hybrid DFT (HSE06) run on B3 aluminum antimonide, antimony self-interstitial finished: no-phonon line energy for hole trapping by the defect in charge state -1 = 0.91 eV, E_rel (h⁺ capture at q = -1) = 0.14 eV, average phonon energy ⟨ħω⟩ for hole trapping at a defect of charge -1 = 32 meV, lower limit of the Huang-Rhys parameter for hole capture at q = -1 = 4.4, classical barrier for nonradiative hole capture in charge state -1 = 1.06 eV, PL peak position for radiative hole capture by the -1 charge state = 0.77 eV
r2SCAN with HSE06 band edges run on AsNbO5 (P4/n), nickel at the niobium position (remark: further charges may be stable) finished: no-phonon line energy for hole trapping by the defect in charge state -3 = 2.57 eV, E_rel (h⁺ capture at q = -3) = 0.62 eV, average phonon energy ⟨ħω⟩ for hole trapping at a defect of charge -3 = 76 meV, lower limit of the Huang-Rhys parameter for hole capture at q = -3 = 8.1, classical barrier for nonradiative hole capture in charge state -3 = 1.53 eV, PL peak position for radiative hole capture by the -3 charge state = 1.95 eV
r2SCAN with HSE06 band edges run on brownmillerite dicalcium aluminate, oxygen self-interstitial (remark: further charges may be stable) finished: ZPL (e⁻ capture at q = -1) = 3.79 eV, reorganisation energy λ for electron capture by a centre of charge -1 = 1.15 eV, ⟨ħω⟩ (e⁻ capture, initial q = -1) = 67 meV, Huang–Rhys factor (lower bound) for electron capture in the -1 charge state = 17.2, configuration-coordinate crossing-point barrier for electron capture by the -1 charge state = 1.52 eV, PL band maximum ħω_max for radiative capture of a CBM electron in charge state -1 = 2.64 eV
hybrid DFT (HSE06) run on zinc-blende AlP (F-43m), P on Al's site finished: no-phonon line energy for hole trapping by the defect in charge state +1 = 1.27 eV, E_rel (h⁺ capture at q = +1) = 0.33 eV, average phonon energy ⟨ħω⟩ for hole trapping at a defect of charge +1 = 43 meV, lower limit of the Huang-Rhys parameter for hole capture at q = +1 = 7.6, classical barrier for nonradiative hole capture in charge state +1 = 0.68 eV, PL peak position for radiative hole capture by the +1 charge state = 0.94 eV
r2SCAN with HSE06 band edges run on alpha-quartz-type gallium orthoarsenate, chromium at the gallium position finished: no-phonon line energy for hole trapping by the defect in charge state 0 = 3.06 eV, E_rel (h⁺ capture at q = 0) = 1.18 eV, average phonon energy ⟨ħω⟩ for hole trapping at a defect of charge 0 = 80 meV, classical barrier for nonradiative hole capture in charge state 0 = 0.74 eV, PL peak position for radiative hole capture by the 0 charge state = 1.87 eV, spectral width of the emission at T = 300 K (h⁺ capture, initial q = 0) = 0.76 eV
r2SCAN with HSE06 band edges run on BaCa2MgO8Si2 (P-3), silicon monovacancy finished: no-phonon line energy for hole trapping by the defect in charge state -4 = 3.50 eV, E_rel (h⁺ capture at q = -4) = 1.08 eV, average phonon energy ⟨ħω⟩ for hole trapping at a defect of charge -4 = 45 meV, lower limit of the Huang-Rhys parameter for hole capture at q = -4 = 24.0, classical barrier for nonradiative hole capture in charge state -4 = 1.35 eV, PL peak position for radiative hole capture by the -4 charge state = 2.41 eV
r2SCAN with HSE06 band edges run on rhombohedral Al4C3 (R-3m), Ni on Al's site, site 6c at 0 0 0.29 finished: no-phonon line energy for hole trapping by the defect in charge state -2 = 1.45 eV, E_rel (h⁺ capture at q = -2) = 0.50 eV, average phonon energy ⟨ħω⟩ for hole trapping at a defect of charge -2 = 45 meV, lower limit of the Huang-Rhys parameter for hole capture at q = -2 = 11.2, classical barrier for nonradiative hole capture in charge state -2 = 0.45 eV, PL peak position for radiative hole capture by the -2 charge state = 0.95 eV
DD-RSH-CAM run on wolframite-type ScNbO4 (P2/c), interstitial H (remark: further charges may be stable) finished: no-phonon line energy for hole trapping by the defect in charge state 0 = 4.91 eV, E_rel (h⁺ capture at q = 0) = 1.13 eV, average phonon energy ⟨ħω⟩ for hole trapping at a defect of charge 0 = 89 meV, lower limit of the Huang-Rhys parameter for hole capture at q = 0 = 12.7, classical barrier for nonradiative hole capture in charge state 0 = 3.16 eV, PL peak position for radiative hole capture by the 0 charge state = 3.78 eV
r2SCAN with HSE06 band edges run on tetragonal double perovskite GaO6SbSr2, silicon at the antimony position (remark: further charges may be stable) finished: ZPL (e⁻ capture at q = 0) = 1.84 eV, reorganisation energy λ for electron capture by a centre of charge 0 = 1.27 eV, ⟨ħω⟩ (e⁻ capture, initial q = 0) = 56 meV, Huang–Rhys factor (lower bound) for electron capture in the 0 charge state = 22.7, configuration-coordinate crossing-point barrier for electron capture by the 0 charge state = 0.06 eV
r2SCAN with HSE06 band edges run on Cd2P4SiSn (I-4), phosphorus monovacancy finished: ZPL (e⁻ capture at q = +1) = 1.00 eV, reorganisation energy λ for electron capture by a centre of charge +1 = 0.33 eV, ⟨ħω⟩ (e⁻ capture, initial q = +1) = 25 meV, Huang–Rhys factor (lower bound) for electron capture in the +1 charge state = 12.9, configuration-coordinate crossing-point barrier for electron capture by the +1 charge state = 0.34 eV, PL band maximum ħω_max for radiative capture of a CBM electron in charge state +1 = 0.67 eV
r2SCAN+rVV10 with HSE06 band edges run on GeO4Pd (C2/m), arsenic at the germanium position (remark: further charges may be stable) finished: no-phonon line energy for hole trapping by the defect in charge state 0 = 2.08 eV, E_rel (h⁺ capture at q = 0) = 0.69 eV, average phonon energy ⟨ħω⟩ for hole trapping at a defect of charge 0 = 58 meV, lower limit of the Huang-Rhys parameter for hole capture at q = 0 = 12.0, classical barrier for nonradiative hole capture in charge state 0 = 0.69 eV, PL peak position for radiative hole capture by the 0 charge state = 1.38 eV
r2SCAN with HSE06 band edges run on Nb2O13Se4 (Pc), fluorine at the oxygen position, crystallographic site 2a located at 0.59, 0.1, 0.33 finished: no-phonon line energy for hole trapping by the defect in charge state -1 = 2.42 eV, E_rel (h⁺ capture at q = -1) = 1.06 eV, average phonon energy ⟨ħω⟩ for hole trapping at a defect of charge -1 = 62 meV, classical barrier for nonradiative hole capture in charge state -1 = 0.43 eV, PL peak position for radiative hole capture by the -1 charge state = 1.36 eV, spectral width of the emission at T = 300 K (h⁺ capture, initial q = -1) = 0.66 eV
r2SCAN with HSE06 band edges run on AlO6ScTe (P-31c), antimony at the tellurium position (remark: further charges may be stable) finished: ZPL (e⁻ capture at q = 0) = 3.96 eV, reorganisation energy λ for electron capture by a centre of charge 0 = 1.26 eV, ⟨ħω⟩ (e⁻ capture, initial q = 0) = 60 meV, Huang–Rhys factor (lower bound) for electron capture in the 0 charge state = 21.2, configuration-coordinate crossing-point barrier for electron capture by the 0 charge state = 1.44 eV, PL band maximum ħω_max for radiative capture of a CBM electron in charge state 0 = 2.69 eV
r2SCAN+rVV10 with HSE06 band edges run on K3AlAs2 (P-1), Al on As's site, site 2i at 0.3 0.66 0.81 finished: no-phonon line energy for hole trapping by the defect in charge state -1 = 0.73 eV, E_rel (h⁺ capture at q = -1) = 0.27 eV, average phonon energy ⟨ħω⟩ for hole trapping at a defect of charge -1 = 27 meV, lower limit of the Huang-Rhys parameter for hole capture at q = -1 = 10.3, classical barrier for nonradiative hole capture in charge state -1 = 0.19 eV, PL peak position for radiative hole capture by the -1 charge state = 0.46 eV
r2SCAN with HSE06 band edges run on chalcopyrite zinc germanium arsenide, vanadium at the zinc position finished: no-phonon line energy for hole trapping by the defect in charge state 0 = 0.62 eV, E_rel (h⁺ capture at q = 0) = 0.16 eV, average phonon energy ⟨ħω⟩ for hole trapping at a defect of charge 0 = 19 meV, lower limit of the Huang-Rhys parameter for hole capture at q = 0 = 8.8, classical barrier for nonradiative hole capture in charge state 0 = 0.31 eV, PL peak position for radiative hole capture by the 0 charge state = 0.45 eV
r2SCAN with HSE06 band edges run on BaSi7N10 (Pc), Pr on Ba's site finished: no-phonon line energy for hole trapping by the defect in charge state 0 = 3.92 eV, E_rel (h⁺ capture at q = 0) = 0.91 eV, average phonon energy ⟨ħω⟩ for hole trapping at a defect of charge 0 = 66 meV, classical barrier for nonradiative hole capture in charge state 0 = 2.47 eV, PL peak position for radiative hole capture by the 0 charge state = 3.00 eV, spectral width of the emission at T = 300 K (h⁺ capture, initial q = 0) = 0.62 eV